Calculated properties

Task: estimate the r2SCAN result for monoclinic MnAu₈Cu₂ (C2/m).
Answer: unit cell volume (22 atoms) 358.8 Å³

Task: estimate the rev-vdW-DF2 result for trigonal TiSn₃S₇Se (P3m1).
Answer: conventional cell volume (Z = 1) 271.1 Å³

Q: What does r²SCANh give for monoclinic Cu₁₆Zn₈TiSi₇Te₁₆S₁₆ (P2)?
A: The unit cell volume is 1409 Å³, the number of formula units Z is 1 and the volume per atom is 22.01 Å³.

Task: estimate the r²SCAN+rVV10 result for orthorhombic Na₃GaP₂ (Ibam).
Answer: unit cell volume (Z = 4) 531.8 Å³

Task: estimate the HSE06 result for PbTeWO6 (P3).
Answer: unit cell volume (9 atoms) 140.9 Å³

Q: What does SCAN+rVV10 give for ScB3N4 (Pm)?
A: The unit-cell volume (8 atoms) is 64.94 Å³.

Task: estimate the PW91 result for hexagonal BaSb₂ (P6/mmm).
Answer: unit cell volume 110.3 Å³, number of formula units Z 1 and volume per atom 36.78 Å³

Q: What does r²SCAN+rVV10 give for monoclinic indium orthovanadate (C2/m)?
A: The volume of the conventional unit cell is 657.6 Å³, the number of atoms in the cell is 48 and the volume per atom is 13.70 Å³.

Q: What does PBEsol give for tetragonal GdNi₂P₂ (I4/mmm)?
A: The cell volume V is 138.1 Å³ and the number of formula units Z is 2.

Q: What does SCAN+rVV10 give for tetragonal ordered HgSn₀.₅Ge₀.₅Sb₂ (I-4)?
A: The cell volume (16 atoms) is 513.5 Å³ and the volume per atom is 32.09 Å³.

Task: estimate the MACE-MPA-0+D3(BJ) (machine-learned potential) result for hexagonal krypton (Kr) (P6₃/mmc).
Answer: volume of the unit cell 100.6 Å³ and number of atoms in the cell 2

Q: What does r²SCAN+rVV10 give for jacutingaite-type HgPd₂Se₃?
A: The conventional cell volume is 247.9 Å³ and the number of atoms in the cell is 12.

Task: estimate the AM05 result for wurtzite gallium mononitride (P6₃mc).
Answer: cell volume 46.16 Å³, number of formula units Z 2 and volume per atom 11.54 Å³

Task: estimate the bond-order (force field) result for tetragonal cadmium(II) telluride (CdTe) (P4₂/mnm).
Answer: cell volume (Z = 4) 291.9 Å³

Task: estimate the PET-OMat-S (machine-learned potential) result for tetragonal Fe₆PtPd (P4/mmm).
Answer: conventional cell volume (8 atoms) 103.9 Å³ and volume per atom 12.98 Å³

Task: estimate the r2SCAN result for trigonal YHgO₆I (P312).
Answer: unit-cell volume 123.5 Å³ and number of atoms in the cell 9

Task: estimate the r²SCAN+rVV10 result for Ni6Zn8Ga (R-3).
Answer: volume of the unit cell (hexagonal axes) 597.1 Å³, number of formula units Z 3 and volume per atom 13.27 Å³

Task: estimate the r²SCAN+rVV10 result for monoclinic ZrN₂O₅ (C2/m).
Answer: unit-cell volume 913.9 Å³, number of atoms in the cell 64 and volume per atom 14.28 Å³

Q: What does r2SCAN give for monoclinic SrLa(BO₃)₂ (C2/c)?
A: The volume of the conventional unit cell (Z = 4) is 551.6 Å³.

Task: estimate the r2SCAN result for rhombohedral indium metal (In) (R-3m).
Answer: unit-cell volume (hexagonal axes) 80.64 Å³ and number of atoms in the cell 3

Task: estimate the PBEsol result for Cu2CdSnS4 (Aem2).
Answer: unit cell volume 669.8 Å³ and number of atoms in the cell 32

Q: What does HSE06 give for monoclinic CaCdAl₈O₁₄ (C2)?
A: The conventional cell volume is 590.5 Å³ and the number of atoms in the cell is 48.

Task: estimate the r2SCAN result for monoclinic NbMnAuSnSi (P2₁/m).
Answer: unit cell volume 173.5 Å³ and number of atoms in the cell 10

Q: What does PBEsol give for cubic Ni₂AgPb (Fm-3m)?
A: The unit-cell volume is 237.4 Å³ and the number of atoms in the cell is 16.

Task: estimate the RPBE+D3 result for rhombohedral InGaSeTe (R3m).
Answer: unit-cell volume (hexagonal axes) 368.4 Å³, number of formula units Z 3 and volume per atom 30.70 Å³

Task: estimate the optPBE-vdW result for tetragonal Ti₄RuPd (P4/mmm).
Answer: volume of the unit cell (6 atoms) 94.59 Å³

Task: estimate the PBE+U result for tetragonal ZnNi₂O₄ (I4₁/a).
Answer: cell volume V 286.4 Å³ and number of formula units Z 4

Task: estimate the HSE06 result for MgHg8Cd7O16 (C2/m).
Answer: unit-cell volume 1037 Å³, number of atoms in the cell 64 and volume per atom 16.21 Å³

Task: estimate the r2SCAN result for monoclinic Ge₂O₃F₂ (C2/c).
Answer: unit cell volume (28 atoms) 276.1 Å³

Task: estimate the EAM (force field) result for FeCo2Al3 (P4/mmm).
Answer: unit cell volume (6 atoms) 78.84 Å³ and volume per atom 13.14 Å³

Task: estimate the r²SCAN+rVV10 result for Tl3SbS3 (R3m).
Answer: volume of the conventional unit cell (hexagonal axes) 586.1 Å³ and number of formula units Z 3

Task: estimate the PBE result for RbCaF3 (Pm-3m).
Answer: volume of the unit cell (Z = 1) 92.00 Å³ and volume per atom 18.40 Å³